Simulation summary

| compound | space group | functional | total magnetic moment per formula unit [μB] |
|---|---|---|---|
| Na₂CaZrO₄ | P1, #1 | PBE0 | 0.00 |